DFT results

## Pa3TlO8 (space group No. 166)
r²SCAN+rVV10, harmonic results
ratio of the lowest phonon gap's upper edge to its lower (1 if there is no gap) by r2SCAN: 1.08
zero-point energy by r2SCAN: 55.0 meV per atom
vibrational entropy at 298 K by r2SCAN: 307 J/(mol K)

## NbZrC2 (space group No. 129)
r²SCAN, harmonic results
ratio of the lowest phonon gap's upper edge to its lower (1 if there is no gap) by r2SCAN: 1.33
zero-point energy by r2SCAN: 68.2 meV per atom
vibrational entropy at 298 K by r2SCAN: 73.6 J/(mol K)

## InYS3 (space group No. 19), element: In
r²SCAN, harmonic results
ratio of the lowest phonon gap's upper edge to its lower (1 if there is no gap) by r2SCAN: 1
zero-point energy by r2SCAN: 34.6 meV per atom
vibrational entropy at 298 K by r2SCAN: 161.0 J/(mol K)
mean frequency of In's vibrations by r2SCAN: 118 cm⁻¹
mean force constant of In by r2SCAN: 122 N/m
root-mean-square displacement of In along one axis at 0 K by r2SCAN: 0.0405 Å

## α-LiAlH4 (space group P21/c)
r²SCAN, harmonic results
ratio of the lowest phonon gap's upper edge to its lower (1 if there is no gap) by r2SCAN: 1.13
zero-point energy by r2SCAN: 144.1 meV per atom
vibrational entropy at 298 K by r2SCAN: 75.0 J/(mol K)
measured: standard entropy = 78.7 J/(mol K) (298 K)